Compound; Space group; Case; Functional; Remark; Result
Li3CeBi2; P-3m1, No. 164; -; r²SCAN; -; "mean Bader basin volume (Li) 4.1 Å³; mean Bader basin volume (Ce) 24.6 Å³; mean Bader basin volume (Bi) 54.2 Å³"
Li4NbO5; C2/c, No. 15; -; r²SCAN; the magnetic order is undecided; net magnetic moment 0.10 μB/atom
AcMgTlH; P4/nmm, No. 129; -; r²SCAN; -; "permittivity at 633 nm (ε1) 9.4; permittivity at 633 nm (ε2) 18"
Nb3AlC2; P6_3/mmc, No. 194; -; r²SCAN; -; "plasma energy (a) 2.6 eV; plasma energy (c) 1.9 eV"
MgPdPtZn; I-4m2; -; r²SCAN; -; "mean Bader charge (Mg) 1.62 e; mean Bader charge (Pd) -0.71 e; mean Bader charge (Pt) -1.34 e; mean Bader charge (Zn) 0.43 e"
LuZrTi2P2; I4mm; +1.5% biaxial strain in the (001) plane; MACE-MPA-0 (machine-learned potential); -; lowest optical phonon at the zone centre (negative if imaginary) 110.7 cm⁻¹
FePt4Pd; -; (101)-oriented slab, thickness ≈ 11 Å; HSE; doubtful; work function 4.98 eV
Ta2Co; I4/mcm, No. 140; (001) in-plane biaxial strain of -1%; HSE; -; lowest optical phonon at the zone centre (negative if imaginary) 90.26 cm⁻¹
Ba2AgCuTe2F2; P-4m2, No. 115; -; r²SCAN; -; "electronic permittivity 5.88; ionic permittivity 9.28; refractive index 2.42; birefringence 0.384; reflectance below the gap 0.173; electronic polarisability 28.5 Å³ per formula unit"
Ta4Mo3; I4/mmm, No. 139; -; EAM (force field); without LO-TO splitting; highest zone-center phonon frequency 216 cm-1
RuAsTe; P2_1/c, No. 14; -; r²SCAN; -; "hole mass (at 6° from a) 0.68 m_e; hole mass (along b) 0.74 m_e; hole mass (at 6° from the normal to the ab plane) 1.4 m_e"
MnNi2RhN; P4/mmm, No. 123; -; r²SCAN; -; "quadrupole coupling size (N) 1.07 MHz; highest NQR line (N) 0.806 MHz"
Sr3GdRhO6; R-3c; -; r²SCAN; -; "rms displacement at 298 K (O, c) 0.075 Å; rms displacement at 298 K (O, perpendicular to c) 0.086 Å"
CuHfN2; I4_1/amd, No. 141; -; r²SCAN+rVV10; -; density of states within about 0.2 eV of the Fermi level 0.316 states/eV per atom
LiNH2SO3; Pca2_1, No. 29; -; r²SCAN; -; "electron density of states mass 0.59 m_e; effective density of conduction states at 300 K 1.1e+19 per cm³; distance to the next conduction band 0.37 eV; hole mass 26 m_e; hole density of states mass 16 m_e; effective density of valence states at 300 K 1.6e+21 per cm³"
Li5NBr2; Immm, No. 71; conduction electrons; HSE06 + SOC; -; "Seebeck coefficient at 300 K (doping 1e+18 per cm³) -365 μV/K; Seebeck coefficient at 300 K (doping 1e+19 per cm³) -179 μV/K; Seebeck coefficient at 300 K (doping 1e+20 per cm³) -52 μV/K"
Ti3Mn; Immm, No. 71; -; r²SCAN; -; formation energy -0.06 eV/atom
Cmcm BaPd(010) on P213 FeSi(100); -; -; r²SCAN+rVV10; this method failed a lab check: work of separation; work of separation 1.86 J/m²
YScO2Te; P2_1/m, No. 11; -; r²SCAN; -; "rms displacement at 298 K (O, a) 0.092 Å; rms displacement at 298 K (O, b) 0.075 Å; rms displacement at 298 K (O, c) 0.073 Å; rms displacement at 298 K (Te, a) 0.087 Å; rms displacement at 298 K (Te, b) 0.099 Å; rms displacement at 298 K (Te, c) 0.091 Å"
AlAs/In0.5625Al0.0625Ga0.375P on GaAs(001); -; -; HSE06 + SOC; -; "electron barrier from the first layer into the second -0.00124 eV; hole barrier from the first layer into the second -0.0583 eV; calculated first layer's gap 1.97 eV; calculated second layer's gap 1.91 eV"
Y3Pd2Zn9; Immm, No. 71; -; r²SCAN; -; "field gradient Vzz (Pd) 6.07 ×10²¹ V/m²; field gradient's asymmetry (Pd) 0.82; quadrupole coupling size (Pd) 96.8 MHz; highest NQR line (Pd) 26.4 MHz"
glassy In2O3-SnO2-WO3 (molar ratio 35.1:43.2:21.6); -; -; r²SCAN; a learned potential made the glass; static dielectric constant 16.136
ordered SrSe0.75S0.25; P2/c, No. 13; -; r²SCAN+rVV10; -; "electron density of states mass 0.97 m_e; effective density of conduction states at 300 K 2.4e+19 per cm³; distance to the next conduction band 0.00 eV; hole mass 0.87 m_e; hole density of states mass 1.4 m_e; effective density of valence states at 300 K 4.4e+19 per cm³"
ordered GeSe0.5S0.5; Pmc2_1, No. 26; -; r²SCANh; doubtful: it includes the strain energy of another functional's geometry; energy of mixing from GeSe and GeS in the Pnma structure 6.758 meV/atom
TiPt2Zn2; C2/m; -; r²SCAN; -; "colour CIELAB (L*) 79; colour CIELAB (a*) 0.00; colour CIELAB (b*) 1; colour CIELAB (C*) 1"
PuHfF7; P2_1, No. 4; -; r²SCAN+U; -; "electrons per atom (filled shells, Pu 6d) 0.8; band centre from the valence band top (filled shells, Pu 6d) -6.17 eV; electrons per atom (filled shells, Pu 5f) 5.1; band centre from the valence band top (filled shells, Pu 5f) -0.52 eV; electrons per atom (filled shells, Hf 5d) 1.4; band centre from the valence band top (filled shells, Hf 5d) -6.67 eV"
Ac3AgHg2; Cmmm, No. 65; -; r²SCAN; -; "field gradient Vzz (Ag) 1.50 ×10²¹ V/m²; field gradient's asymmetry (Ag) 0.32"
La2Ta2O7F2; C2/m, No. 12; at T = 600 K; r²SCAN; -; "lattice thermal conductivity (a) 2.3 W/(m K); lattice thermal conductivity (b) 5.0 W/(m K); lattice thermal conductivity (c) 2.4 W/(m K)"
KTlIn2Br4; P2/m, No. 10; -; r²SCAN+rVV10; -; distance to the next valence band 0.98 eV
Sr2Cu4As3P; P-4m2; -; r²SCAN; -; "mean Bader basin volume (Sr) 17.6 Å³; mean Bader basin volume (Cu) 14.1 Å³; mean Bader basin volume (As) 23.2 Å³; mean Bader basin volume (P) 20.5 Å³"
Cs3Ac2NpTe6; C2/m, No. 12; -; r²SCAN+rVV10; -; "sizes of spin moments (with spin-orbit coupling, Np) 3.73 μB; net spin moment (with spin-orbit coupling) 3.88 μB per formula unit"
glassy In2O3-Ga2O3-ZnO (34.4 mol% In2O3 and 21.9 mol% Ga2O3, balance ZnO); -; -; r²SCAN+rVV10; a learned potential made the glass; "mean Born charge (Ga) 2.92 e; mean Born charge (In) 3.24 e; mean Born charge (O) -2.09 e; mean Born charge (Zn) 2.12 e"